hexagonal NbSi2 was studied in r2SCAN+D4, where its ΔEf equals -0.57 eV atom⁻¹. When it is measured, the formation enthalpy is -32.1 kcal/mol, or -0.464 eV/atom (298 K).
Within PET-OMat-S (machine-learned potential), MnCoNiCd in F-43m, #216 is found to have a ΔEf of 0.13 eV atom⁻¹.
Within r2SCAN+SOC, Pd5Sn7 in I4mm, #107 (remark: doubtful: it includes the strain energy of another functional's geometry) is found to have a ΔEf of -0.37 eV atom⁻¹.
Within r2SCAN, Ca2MgNi4P3 in P-4m2, #115 is found to have a ΔEf of -0.76 eV atom⁻¹.
Zr2Cr4Zn3N3 in C2/c, #15 was studied in r2SCAN, where its ΔEf equals -0.72 eV atom⁻¹.
Within SCAN, chalcopyrite AgAlSe2 in I-42d, #122 (remark: doubtful: it includes the strain energy of another functional's geometry) is found to have a ΔEf of -0.71 eV atom⁻¹.
InGa2AlAs4 in Amm2, #38 was studied in r2SCAN, where its ΔEf equals -0.46 eV atom⁻¹.
Ti3RhIrIn3 in P-6, #174 was studied in r2SCAN, where its ΔEf equals -0.59 eV atom⁻¹.
Ni5PdIn2 in I4/mmm, #139 was studied in HSE06 (remark: doubtful), where its ΔEf equals -0.19 eV atom⁻¹.
Within r2SCAN, V2NiRh in P4/mmm is found to have a ΔEf of -0.31 eV atom⁻¹.
Within MACE-MPA-0 (machine-learned potential), Ru3Pt in Pm-3m, #221 is found to have a ΔEf of 0.08 eV atom⁻¹.
Within MS0, Mg2HfTiO6 in R3, #146 is found to have a ΔEf of -3.30 eV atom⁻¹.